## SrAlGaGe2O8 (P3)
HSE06+BSE results
exciton binding energy (lowest direct state): 0.844 eV
energy of the first bright exciton: 4.555 eV
BSE refractive index at 589 nm: 1.736

## MoFeCsO5 (P21), double counting: following, kelvin: 600
r2SCAN+DMFT at 600 K, paramagnetic results
energy gap from paramagnetic DMFT: 2.5 eV
largest long-time local moment (z component, paramagnetic DMFT): 4.60 μ_B
maximum root-mean-square z component of the instantaneous local moment in DMFT: 4.64 μ_B

## Al2Au2Ag (P-1)
r²SCAN results
CIE L*: 83
a* value: 0.00
color parameter b*: -1
CIE 1976 a,b chroma: 1

## NiPt2Ge (Fmmm)
HSE06+SOC results
intrinsic Seebeck coefficient at 300 K with DOS scattering: 1 μV K⁻¹
intrinsic Seebeck coefficient at 600 K with DOS scattering: -11 μV K⁻¹
intrinsic Seebeck coefficient at 900 K with DOS scattering: -25 μV K⁻¹

## C6H5IO (P212121)
r2SCAN+SOC results
r2SCAN band gap with spin-orbit coupling: 3.69 eV

## IrVGe (F-43m)
r²SCAN results
magnetic moment: 0.0 μ_B/atom

## Ti3Ca2O8 (P63mc)
r²SCAN results
Ti-site V_zz: 6.09 ×10²¹ V/m²
electric field gradient asymmetry η at the titanium nucleus: 0.23
Ti NQCC (absolute value): 36.4 MHz
highest pure quadrupole resonance frequency of titanium: 7.75 MHz

## VTiSc2O6 (R3), for T = 300 K
r2SCAN+U results
phonon frequency at 50% of cumulative κ_lat (grain size 100 nm): 116 cm⁻¹
phonon frequency at 90% of cumulative κ_lat (grain size 100 nm): 248 cm⁻¹

## BaZr4P6O24 (R-3), n-type carriers
r2SCAN+SOC results
remark: The electrons are so heavy that they may hop rather than move in bands, which the calculation assumes
900 K Seebeck coefficient when doped to 1e+18 carriers per cubic centimeter: -797 μV K⁻¹
900 K Seebeck coefficient when doped to 1e+19 carriers per cubic centimeter: -598 μV K⁻¹
900 K Seebeck coefficient when doped to 1e+20 carriers per cubic centimeter: -400 μV K⁻¹
900 K Seebeck coefficient when doped to 1e+21 carriers per cubic centimeter: -203 μV K⁻¹

## AlIr2YCa (C2)
r²SCAN results
cell volume per atom: 20 Å3/atom

## CuFe3 (Pm-3m), (111) surface plane
r²SCAN results
work function Φ: 4.8 eV

## Ga2TeS2 (I41md)
HSE results
calculated smallest direct gap: 3.17 eV